DFT results

Cu3PSe3S (Cm) | DFT-r2SCAN | unit cell volume (16 atoms) 313.0 Å³ | volume per atom 19.56 Å³
PdTe2Br6 (P-1) | rVV10 | cell volume 298.9 Å³ | number of atoms in the cell 9
potassium tellurate (I4/mmm) | MACE-MPA-0 (machine-learned potential) | cell volume (Z = 2) 225.7 Å³ | volume per atom 16.12 Å³
RuCoPt2Al6 (P3m1) | AM05 | cell volume V 150.5 Å³ | number of formula units Z 1
BeZnGe2Bi4 (I-4) | DFT-r2SCAN | cell volume V (Z = 2) 477.3 Å³ | volume per atom 29.83 Å³
Sn2Zn2As3N (C2) | r²SCAN+rVV10 | cell volume (16 atoms) 342.6 Å³ | volume per atom 21.41 Å³
yttrium orthoaluminate (Imma) | SevenNet-l3i5 (machine-learned potential) | cell volume 209.0 Å³ | number of formula units Z 4
CsCl-type MgLi | PBE+D3(BJ) | volume of the unit cell (2 atoms) 37.31 Å³
Zn3PtAc2 (Pmm2) | DFT-r2SCAN | conventional cell volume (6 atoms) 148.4 Å³
Ga2ZnTi (Pmma) | DFT-r2SCAN | unit cell volume 118.8 Å³ | number of atoms in the cell 8 | volume per atom 14.85 Å³
GeSiO4 (C2) | rigid-ion Morse (force field) (remark: doubtful) | conventional cell volume 457.8 Å³ | number of formula units Z 4 | volume per atom 19.08 Å³
AlFeTi (Cmcm) | DFT-PBE | cell volume 338.9 Å³ | number of atoms in the cell 24 | volume per atom 14.12 Å³